Simulation summary

Crystal  Symmetry  Method  Remark  Result
MgCdSeS  P3m1  DFT-r2SCAN  -  unit cell volume 102.9 Å³; number of formula units Z 1; volume per atom 25.73 Å³
AuBiMg2Pd4  R-3m  PET-OMat-S (machine-learned potential)  -  unit cell volume (hexagonal axes, Z = 3) 422.9 Å³
Sr2Pd4ZnGe3  P-4m2  PET-OMAD-S (machine-learned potential)  -  unit cell volume 192.4 Å³; number of formula units Z 1; volume per atom 19.24 Å³
NbSSe  R3m  optB88-vdW  -  unit cell volume (hexagonal axes) 189.4 Å³; number of formula units Z 3
kyawthuite (BiO4Sb)  C2/c  PBE+D3  -  unit cell volume 317.3 Å³; number of formula units Z 4
Cd2MgTe3  P3m1  DFT-PBE  -  unit cell volume (6 atoms) 214.5 Å³
GaIn3S4  I-42m  PET-MAD-S 1.6 (machine-learned potential)  -  unit cell volume 394.1 Å³; number of atoms in the cell 16; volume per atom 24.63 Å³
CNTiZr  R3m  PET-OMAD-S (machine-learned potential)  -  unit cell volume (hexagonal axes) 131.2 Å³; number of atoms in the cell 12
Hf2Mn2Si4VZr  Cm  DFT-HSE06  -  unit cell volume 302.7 Å³; number of atoms in the cell 20
AlCuNb2  I4/mmm  MS-B86bl  -  unit cell volume (Z = 2) 125.5 Å³
GeSn5N8  I-4  DFT (LDA)  -  unit cell volume 384.8 Å³; number of formula units Z 2; volume per atom 13.74 Å³
MgO6Sr2Te  C2/m  DFT-r2SCAN  -  unit cell volume (Z = 2) 248.8 Å³; volume per atom 12.44 Å³
Li5O5Ta  C2/m  DFT-r2SCAN  -  unit cell volume 212.6 Å³; number of formula units Z 2
ClIZn2  P3m1  r²SCAN+rVV10  -  unit cell volume 108.5 Å³; number of atoms in the cell 4
I2TeZr2  P6_3/mmc  optB86b-vdW  -  unit cell volume 279.4 Å³; number of atoms in the cell 10; volume per atom 27.94 Å³
rammelsbergite (As2Ni)  -  r²SCAN+rVV10  -  unit cell volume 96.75 Å³; number of formula units Z 2; volume per atom 16.13 Å³
Cr3Mo2W6  C2/m  DFT-HSE06  -  unit cell volume (Z = 2) 322.8 Å³
La5TlSe4  I4/m  DFT-r2SCAN  -  unit cell volume 598.0 Å³; number of formula units Z 2
KNa3O6Te2  P-3  DFT-r2SCAN  -  unit cell volume 195.6 Å³; number of formula units Z 1
N4SrZr3  C2/m  DFT-r2SCAN  -  unit cell volume 211.2 Å³; number of atoms in the cell 16
GeO4Si  C2  DFT-PBEsol  -  unit cell volume 399.1 Å³; number of formula units Z 4
S4TaW2  C2/m  DFT-PBEsol  -  unit cell volume (Z = 2) 224.1 Å³
Au3LaSi  I4mm  DFT-r2SCAN  -  unit cell volume (Z = 2) 209.8 Å³
In3GaP2As2  Cmm2  DFT-r2SCAN  -  unit cell volume 409.4 Å³; number of atoms in the cell 16; volume per atom 25.59 Å³
GaHf4MgN2  P-6m2  DFT-PBEsol  -  unit cell volume 128.1 Å³; number of atoms in the cell 8; volume per atom 16.01 Å³
CoGe2Rh  P2_1  DFT-r2SCAN  -  unit cell volume (Z = 2) 108.0 Å³
Cu17GaP9  I-4m2  DFT-r2SCAN  -  unit cell volume 738.7 Å³; number of atoms in the cell 54
LiZnTeCl  Pca21  r²SCAN+D4  -  unit cell volume (16 atoms) 398.4 Å³
Sr2ErPt4Al3  P-4m2  PET-OMat-S (machine-learned potential)  -  unit cell volume (Z = 1) 216.2 Å³
InMgPbSn  P4mm  SevenNet-l3i5 (machine-learned potential)  doubtful: it relaxed to a cell whose proportions differ from the given one's by over 8%  unit cell volume 108.8 Å³; number of atoms in the cell 4
C2TaV  R-3m  DFT-r2SCAN  -  unit cell volume (hexagonal axes, Z = 3) 120.9 Å³
Al3AsBP3  Pmm2  DFT-PBEsol  -  unit cell volume (8 atoms) 148.8 Å³